Sn2Ge3Te5 (Cm), (010) surface, 6.4 Å film by r2SCAN → surface ionization energy 4.7 eV
orthorhombic Ca2RuO4 (Pbca), (1 0 0) surface plane, O termination above O and Ca2Ru, from the bulk band edges by r2SCAN → surface ionization energy 4.1 eV
hexagonal Ba4Nb2O9 (P6_3/m), (0001) surface plane, a half layer of Ba termination above 3 O, from the bulk band edges by r2SCAN → surface ionization energy 3.5 eV
monoclinic MnGa2O4 (C2/m), (1 1 0) surface plane, t_film = 11.5 Å by N12 (remark: not the ground state) → surface ionization energy 4.2 eV
monoclinic Mn2O(PO4) (C2/c), (1 0 0) surface plane by r2SCAN → surface ionization energy 5.2 eV
Cs2CuF6 (I4/mmm), (112) surface, ending in 2 F over Cs2CuF2, from the bulk band edges by HSE06 → surface ionization energy 9.3 eV
SnPtO4, germanium at the tin position in a sheet, Ge doping level: 25% by HSE06 → ionization potential 8.6 eV
trigonal Bi4In2S9 (P-3c1), (0001) surface plane, Bi termination above 3 S and In, from the bulk band edges by HSE06 → surface ionization energy 4.9 eV